First-principles data

1. tetragonal InBSb2 [P-4m2], uniaxial strain ε = +1% along [100]: r²SCAN volume 25.9 Å3/atom
2. ZnSnAsP [I-42d], random mixed crystal: r2SCAN+rVV10 volume 23.6 Å3/atom
3. monoclinic CoNi2Cu3Al6 [Pm], +4.5% biaxial strain parallel to (001): GGA-PBEsol volume 12.8 Å3/atom
4. HgReCl6 [P3112]: r2SCAN+rVV10 volume 26.1 Å3/atom
5. triclinic FrCl4 [P1]: r2SCAN+rVV10 volume 34.0 Å3/atom
6. W2IrRh [I4/mmm]: vdW-DF-cx volume 14.6 Å3/atom
7. orthorhombic Cr2CoRu [Pmmm]: r²SCAN volume 12.8 Å3/atom
8. rhombohedral CdAlPS [R3m]: LDA volume 21.6 Å3/atom
9. BaCaAu2Bi2 [P-3m1]: r²SCAN volume 29.8 Å3/atom
10. monoclinic ordered Ga2Se2.5S0.5 [Cm]: Hartree-Fock volume 30.2 Å3/atom
11. orthorhombic Co4Pd [Immm]: GGA-PBEsol volume 11.3 Å3/atom